DFT results

Within PBEsol, rutile SnO2 (-3% (001) biaxial strain) is found to have a lattice strain Δd/d0 of the (001) planes of 2.409 %. Within r2SCAN, CdCrO3(SO4) in No. 2 is found to have a D_calc of 3.02 g/cm3 and an energy of cohesion of 4.30 eV/atom. Within Boltzmann equation in PET-MAD, on a structure that the potential relaxed and DFT didn't, LuTaO4 in No. 12 (temperature: 300) is found to have an off-diagonal fraction κOD/κL at 300 K (phonon Boltzmann transport, MLFF) of 5 %, a relative contribution of four-phonon processes to the scattering of heat-carrying modes at 300 K, from the Boltzmann transport equation with a machine-learned potential of 8 % and a MFP below which phonons contribute 50% of κ_lat at 300 K (ML potential, BTE) of 26.6 nm. Pb2ZnI6 in No. 156 was studied in rev-vdW-DF2, where its volume equals 38.6 Å³/atom. Within PET-OMAD-S (machine-learned potential), Na3LiBr4 in Pm-3m is found to have a modulus of rigidity (Hill average) of 13.33 GPa, a Young's modulus E in the Hill approximation of 33.26 GPa, a maximum zone-centre phonon frequency ω_max of the modelled cell of 167.0 cm⁻¹, a polycrystalline Poisson's ratio ν (Hill average) of 0.248, a longitudinal wave velocity of the polycrystalline aggregate of 3.459 km s⁻¹ and a transverse acoustic velocity vT in polycrystalline form of 2.003 km s⁻¹. Within the learned potential PET-MAD (at r2SCAN+D4's structures), RhTe6Cl3 in No. 167 is found to have a formation energy predicted by a machine-learning potential of -0.477 eV/atom, a ML-potential energy difference with respect to the mixture or the alternative candidate of -40 meV per atom and a pressure predicted by a machine-learning interatomic potential for the DFT-relaxed cell of 0.7 GPa. ZrInN2 in No. 123 was studied in PBEsol, where its electronic density of states near the Fermi level (within about 0.4 eV) equals 0.286 states/eV per atom, its modulus of rigidity (Hill average) equals 81.61 GPa, its Young's modulus E in the Hill approximation equals 215.6 GPa, its maximum zone-centre phonon frequency ω_max of the modelled cell equals 482.6 cm⁻¹, its ZrN–InN mixing energy (Fm-3m endmembers as reference) equals 189.2 meV per atom and its polycrystalline Poisson's ratio ν (Hill average) equals 0.321. Within r2SCAN+rVV10, Tl2P2S6 in No. 71 is found to have a D_calc of 4.54 g/cm3, an energy above the convex hull of competing phases of -47 meV per atom and an energy of cohesion of 3.44 eV/atom. Within PBEsol, tetragonal ZrH2 is found to have a K0 of 141 GPa. In the lab, it shows a bulk modulus of 125 GPa. The neutral O_i defect in ordered W0.5Mo0.5Si2 in No. 11 (24-atom supercell, elemental reference states) was studied in PBE, where its formation energy equals 1.71 eV. Within PBEsol, YAgSn in No. 186 is found to have an E_form of -0.68 eV/atom. A 2D slab of SnSiTe in No. 129 (1 monolayer) was studied in rVV10, where its cleavage energy equals 0.54 J/m².